DFT results

When trigonal MnRu₂CoGe₂ (P3m1) is calculated with vdW-DF-cx (remark: another spin order may be lower), the magnetic moment is 4.04 μB/formula unit.

When orthorhombic Pb₂FeOsO₆ (Imma) is calculated with hybrid DFT (HSE06) (remark: the magnetic order is undecided), the total magnetic moment is 0.00 μB/formula unit.

We ran DFT (r2SCAN) on MoOsB4 (Pmma) and found that its magnetic moment is 0.00 μB per formula unit.

When tetragonal LaMgSnSb (P4/nmm) is calculated with r2SCAN+rVV10, the net moment is 0.00 μB/formula unit.

We ran r2SCAN+rVV10 on monoclinic Pb₃(PO₄)₂ (Cm) and found that its total magnetic moment per formula unit is 0.00 μB.

When monoclinic Rb₂BiCo₃F₁₂ (C2/m) is calculated with r2SCAN+U, the net moment per formula unit is 2.00 μB.

When triclinic Na₄SiO₄ (P1̄) is calculated with DFT (r2SCAN), the net magnetic moment per formula unit is 0.00 μB.

When Sc16Cu32Ga15P (Im-3m) is calculated with DFT (r2SCAN), the total magnetic moment per formula unit is 0.00 μB.

We ran DFT (r2SCAN) on FeSi-type MnSi and found that its total spin moment per formula unit is 2.0 μB.

We ran DFT (r2SCAN) on K2PtP2 (Cmcm) and found that its total spin moment per formula unit is 0.00 μB.

We ran hybrid DFT (HSE06) on La₂Ti₂O₇ pyrochlore and found that its total magnetic moment per formula unit is 0.00 μB.

We ran DFT (r2SCAN) on Mn2NiAuN (P4/mmm) and found that its total spin moment is 0.00 μB/formula unit.